tetragonal Hf2Mo2CN3 in No. 123 by PBEsol+DMFT => electronic heat capacity coefficient γ 12.344 mJ/(mol K²)